Computed values

formula & functional & shortest distance across [Å] \\
\hline
rhombohedral lithium cobalt oxide (0001) on trigonal silica(10-10) & r2SCAN+rVV10 & 1.70 \\